Computed values

LiMnO2 (Fddd)
functional: DFT (LDA)
net moment m per formula unit: 0.00 Bohr magnetons

Hf3BN2 (Immm)
functional: DFT-PBEsol
total spin moment per formula unit: 0.00 μB

hafnium iron hydride HfFeH8 (I-4m2)
functional: DFT-PBE
net magnetic moment: 0.00 μB/formula unit

cesium potassium copper fluoride Cs2KCu2F7 (I4/mmm)
functional: DFT-r2SCAN
net moment: 0.00 μB/formula unit

Ga2AlN3 (Imm2)
functional: DFT-PBEsol
net magnetic moment: 0.00 μB per formula unit

YTl2 (Cmmm)
functional: DFT-r2SCAN
total spin moment: 0.00 μB per formula unit

ZnInAsTe (R3m)
functional: HSE06+D3
magnetic moment: 0.00 μB/formula unit

Zr-Co compound Zr3Co (Cmcm)
functional: DFT-r2SCAN
magnetic moment per formula unit: 0.00 μB

lanthanum magnesium antimonide LaMg3Sb3 (R-3)
functional: r2SCAN+rVV10
total moment μ_tot: 0.00 μB per formula unit

copper aluminum oxide CuAl3O6 (P2_1/c)
functional: DFT-r2SCAN
total moment μ_tot: 0.00 μB per formula unit

SnGeSiO6 (P312)
functional: DFT-r2SCAN
net moment per formula unit: 0.00 μB

Rb2PbUS4 (P2/m)
functional: r2SCAN+rVV10
total spin moment: 0.00 μB per formula unit

TmSb (Fm-3m)
functional: DFT-r2SCAN
remark: other calculations of this phase find no net moment
total magnetic moment: 1.69 μB per formula unit

hafnium vanadium antimonide HfVSb (I4/mmm)
functional: DFT-r2SCAN
total spin moment per formula unit: 0.00 μB

K4SeS (I41/amd)
functional: DFT-r2SCAN
magnetic moment per formula unit: 0.00 μB

Mn7Al19 (P-3m1)
functional: DFT-r2SCAN
magnetic moment per formula unit: 0.00 μB

Ba2RuNbO6 (P4/mmm)
functional: SCAN
net magnetic moment: 0.00 μB per formula unit

YFe8CoGe2 (I41/amd)
functional: DFT-PBE
remark: another spin order may be lower
net moment m per formula unit: 17.95 Bohr magnetons

C15 ZrCo2
functional: DFT-r2SCAN
total magnetic moment: 2.03 μB/formula unit

Ta4SeS (P4mm)
functional: r2SCAN+rVV10
magnetic moment per formula unit: 0.00 μB

H4P2O2 (P2_1)
functional: r2SCAN+D4
total spin moment per formula unit: 0.00 μB

Cr-Rh-Ni-Ga compound CrRh4NiGa2 (P4/mmm)
functional: optB86b-vdW
magnetic moment: 3.43 μB per formula unit

yttrium gallium nitride YGaN2 (Pna2_1)
functional: DFT-r2SCAN
total spin moment per formula unit: 0.00 μB

ThAl4C4 (P-3m1)
functional: DFT-r2SCAN
net magnetic moment: 0.00 μB/formula unit

PdFeOTe (P4/nmm)
functional: rMS-RPBEl
remark: other calculations of this phase find no net moment
net moment per formula unit: 3.45 μB

barium niobium fluoride BaNbF6 (C2/m)
functional: DFT-r2SCAN
remark: the magnetic order is undecided
magnetic moment: 1.00 μB/formula unit

SnVS3Se (Pm)
functional: DFT-r2SCAN
remark: another spin order may be lower
total spin moment: 1.00 μB/formula unit

BiGaO2(CO3) (P-1)
functional: r2SCAN+rVV10
total spin moment: 0.00 μB/formula unit

magnesium manganese chloride Mg2MnCl6 (C2/m)
functional: vdW-DF-C09
remark: another spin order may be lower
total magnetic moment per formula unit: 5.00 μB

Fr5Ce2F12 (C2/m)
functional: r2SCAN+U
net magnetic moment: 1.00 μB/formula unit

cesium cobalt rhodium selenide CsCoRhSe3 (P2_1/m)
functional: r2SCAN+rVV10
net moment: 0.00 μB/formula unit

Zn2SeS (P-4m2)
functional: DFT-r2SCAN
net moment per formula unit: 0.00 μB